Formula, Space group, Theory, Result
Al4Zn3CuLa2, P-4m2, r2SCAN meta-GGA, magnitude of the Cu quadrupole coupling constant 13.3 MHz; position of the highest-frequency peak in the copper NQR spectrum 6.63 MHz
tantalum(IV) oxide, I4_1/amd, r2SCAN meta-GGA, magnitude of the O quadrupole coupling constant 2.53 MHz; position of the highest-frequency peak in the oxygen NQR spectrum 0.697 MHz
SnV3Ta2, P6_3/mmc, r2SCAN meta-GGA, magnitude of the V quadrupole coupling constant 2.67 MHz; position of the highest-frequency peak in the vanadium NQR spectrum 0.522 MHz; electric field gradient Vzz at Sn -9.93 ×10²¹ V/m²; Sn quadrupolar asymmetry parameter ηQ 0.00
InPt5Pd2, Pbam, r2SCAN meta-GGA, magnitude of the In quadrupole coupling constant 45.2 MHz; position of the highest-frequency peak in the indium NQR spectrum 7.47 MHz
WCs2Br2Cl4, I4/mmm, r²SCAN+U+rVV10, magnitude of the Cl quadrupole coupling constant 22.7 MHz; position of the highest-frequency peak in the chlorine NQR spectrum 11.8 MHz
NpCuNaBr6, P-31c, r²SCAN+U+rVV10, magnitude of the Cu quadrupole coupling constant 1.41 MHz; position of the highest-frequency peak in the copper NQR spectrum 0.707 MHz; electric field gradient Vzz at Br -12.1 ×10²¹ V/m²; Br quadrupolar asymmetry parameter ηQ 0.38; magnitude of the Br quadrupole coupling constant 90.2 MHz; position of the highest-frequency peak in the bromine NQR spectrum 46.1 MHz
Fr2AgCuF6, I4/mmm, r2SCAN meta-GGA, magnitude of the Cu quadrupole coupling constant 1.24 MHz; position of the highest-frequency peak in the copper NQR spectrum 0.622 MHz
AlPdSc2, P4/mmm, r2SCAN meta-GGA, magnitude of the Pd quadrupole coupling constant 73.8 MHz; position of the highest-frequency peak in the palladium NQR spectrum 22.1 MHz; electric field gradient Vzz at Al -0.02 ×10²¹ V/m²
AuBiSb, C2, r²SCAN+rVV10, magnitude of the Sb quadrupole coupling constant 65.1 MHz; position of the highest-frequency peak in the antimony NQR spectrum 17.9 MHz
SnScLa2O, P4/mmm, r2SCAN meta-GGA, magnitude of the O quadrupole coupling constant 0.710 MHz; position of the highest-frequency peak in the oxygen NQR spectrum 0.213 MHz
CoTiNbO6, P42nm, r²SCAN+U, magnitude of the Ti quadrupole coupling constant 11.3 MHz; position of the highest-frequency peak in the titanium NQR spectrum 2.19 MHz; electric field gradient Vzz at Nb -5.54 ×10²¹ V/m²; Nb quadrupolar asymmetry parameter ηQ 0.42; magnitude of the Nb quadrupole coupling constant 42.8 MHz; position of the highest-frequency peak in the niobium NQR spectrum 7.04 MHz
MoNbB, Cmcm, r2SCAN meta-GGA, magnitude of the Mo quadrupole coupling constant 0.923 MHz; position of the highest-frequency peak in the molybdenum NQR spectrum 0.276 MHz; electric field gradient Vzz at B 0.29 ×10²¹ V/m²; B quadrupolar asymmetry parameter ηQ 0.60; magnitude of the B quadrupole coupling constant 0.287 MHz; position of the highest-frequency peak in the boron NQR spectrum 0.152 MHz
RbAg3Cd(CN)6, P312, r2SCAN meta-GGA, magnitude of the N quadrupole coupling constant 3.38 MHz; position of the highest-frequency peak in the nitrogen NQR spectrum 2.56 MHz
GaNbTi2, Cmcm, r2SCAN meta-GGA, magnitude of the Nb quadrupole coupling constant 20.8 MHz; position of the highest-frequency peak in the niobium NQR spectrum 3.18 MHz; electric field gradient Vzz at Ga 0.50 ×10²¹ V/m²; Ga quadrupolar asymmetry parameter ηQ 0.01; magnitude of the Ga quadrupole coupling constant 2.07 MHz; position of the highest-frequency peak in the gallium NQR spectrum 1.04 MHz
MnCuK2Br6, I4/m, r²SCAN+U+rVV10, magnitude of the Cu quadrupole coupling constant 48.1 MHz; position of the highest-frequency peak in the copper NQR spectrum 24.0 MHz; electric field gradient Vzz at Mn -3.35 ×10²¹ V/m²; Mn quadrupolar asymmetry parameter ηQ 0.00; magnitude of the Mn quadrupole coupling constant 26.8 MHz; position of the highest-frequency peak in the manganese NQR spectrum 8.03 MHz
C6H5IO, P2_1/c, r²SCAN+rVV10, magnitude of the I quadrupole coupling constant 2250 MHz; position of the highest-frequency peak in the iodine NQR spectrum 643 MHz
HfZnGe2, P4/nmm, r2SCAN meta-GGA, magnitude of the Zn quadrupole coupling constant 0.211 MHz; position of the highest-frequency peak in the zinc NQR spectrum 0.063 MHz
NaLi3Zr2S6, C2/m, r2SCAN meta-GGA, magnitude of the Zr quadrupole coupling constant 12.5 MHz; position of the highest-frequency peak in the zirconium NQR spectrum 3.70 MHz
Al4Ga2La, Cmmm, r2SCAN meta-GGA, magnitude of the Ga quadrupole coupling constant 6.55 MHz; position of the highest-frequency peak in the gallium NQR spectrum 3.47 MHz
Rb2ZnPd3F12, C2/m, r2SCAN meta-GGA, magnitude of the Zn quadrupole coupling constant 9.91 MHz; position of the highest-frequency peak in the zinc NQR spectrum 2.95 MHz
GaHf5Sb3, P6_3/mcm, r2SCAN meta-GGA, magnitude of the Sb quadrupole coupling constant 53.1 MHz; position of the highest-frequency peak in the antimony NQR spectrum 14.5 MHz
BiCrS2, P21/m, r²SCAN+rVV10, magnitude of the Cr quadrupole coupling constant 2.45 MHz; position of the highest-frequency peak in the chromium NQR spectrum 1.24 MHz
RuCo3La2P4, P-4m2, r2SCAN meta-GGA, magnitude of the Ru quadrupole coupling constant 21.8 MHz; position of the highest-frequency peak in the ruthenium NQR spectrum 6.53 MHz
CsRbNa2Br4, P2/m, r²SCAN+rVV10, magnitude of the Rb quadrupole coupling constant 13.4 MHz; position of the highest-frequency peak in the rubidium NQR spectrum 6.72 MHz